Computed values

| formula | space group | functional | result |
|---|---|---|---|
| Ge2ON2 | Imm2 | r2SCAN | hole effective mass along the c axis 0.93 m_0; effective mass of holes in the a direction 2.3 m_0; hole effective mass along the b axis 2.7 m_0 |
| K3USn2S6 | C2/m | r²SCAN+rVV10 | effective mass of holes in the a direction 0.64 m_0; hole effective mass along the b axis 0.68 m_0 |
| CaBiGaB2O7 | Cmm2 | r2SCAN | hole effective mass along the c axis 2.4 m_0; hole effective mass along the b axis 3.6 m_0; effective mass of holes in the a direction 12 m_0 |
| K2Tc3S6 | C2/c | r2SCAN | hole effective mass along the b axis 0.92 m_0; hole effective mass along the c axis 1.8 m_0; effective hole mass m_h along the reciprocal axis a* 9.4 m_0 |
| Rb2SrPu2O7 | I4/mmm | r2SCAN | hole effective mass in the ab plane 4.0 m_0 |
| KNaGa2Br8 | R-3 | r²SCAN+rVV10 | hole effective mass in the ab plane 7.9 m_0; hole effective mass along the c axis 8.6 m_0 |
| TlAg2ICl2 | P21/m | r²SCAN+rVV10 | hole effective mass along the b axis 1.9 m_0; m_h at 12° to [100] 2.4 m_0; valence-band hole effective mass at an angle of 12° to the reciprocal axis c* 4.9 m_0 |
| CuSnSbO6 | P42nm | r2SCAN | hole effective mass in the ab plane 1.6 m_0; hole effective mass along the c axis 1.9 m_0 |
| Ac3SbN2 | Cmcm | r²SCAN+rVV10 | hole effective mass along the b axis 0.37 m_0; hole effective mass along the c axis 0.61 m_0; effective mass of holes in the a direction 0.63 m_0 |
| hexagonal MnScO3 | - | r²SCAN+U | hole effective mass in the ab plane 3.8 m_0; hole effective mass along the c axis 24 m_0 |
| C36H38 | P-1 | r²SCAN+rVV10 | hole effective mass at 2° from [011] 2.9 m_0; effective mass of holes at 24° to the bc-plane normal 44 m_0 |
| C15H15BrO3 | P21 | r²SCAN+rVV10 | hole effective mass along the b axis 12 m_0 |
| SnH2F4 | Cc | r²SCAN+rVV10 | hole effective mass at 4° from [101] 2.3 m_0; hole effective mass along the b axis 5.7 m_0; hole effective mass at 21° from [10−1] 6.3 m_0 |
| BaFe2F8 | C2 | r²SCAN+U | valence-band hole effective mass at an angle of 2° to the reciprocal axis c* 8.3 m_0; hole effective mass along the b axis 12 m_0; m_h at 2° to [100] 30 m_0 |
| C8H6FNO | P21 | r²SCAN+rVV10 | effective mass of holes in the a direction 1.1 m_0; hole effective mass along the b axis 20 m_0 |
| Ba2TmMoO6 | I4/mmm | r²SCAN+U | hole effective mass in the ab plane 3.1 m_0; hole effective mass along the c axis 11 m_0 |